DFT-r2SCAN predicts that Sr$_3$Cu$_9$Si$_2$ in Immm, orthorhombic has an interband ε2 (0.5 eV) of 41, an interband ε2 (0.75 eV) of 28, an interband ε2 (1 eV) of 27, an interband ε2 (1.25 eV) of 26, an interband ε2 (1.5 eV) of 20 and an interband ε2 (2 eV) of 12.

r²SCAN+rVV10 gives rhombohedral UBr2F in R3m an energy above hull of 0.0 meV/atom, a cohesive energy of 4.99 eV/atom, a density of 6.59 g/cm³ and a formation energy with spin-orbit coupling of -2.480 eV/atom.

MACE-MPA-0 (machine-learned potential) predicts that TiIrRh in P2/c, monoclinic (2 + 2 superlattice) has a formation energy of -0.7 eV/atom.

DFT-r2SCAN gives CsNa2NpF6 in R3 an energy above hull of 62 meV/atom, a cohesive energy of 4.62 eV/atom, a density of 5.10 g/cm³ and a formation energy with spin-orbit coupling of -3.355 eV/atom.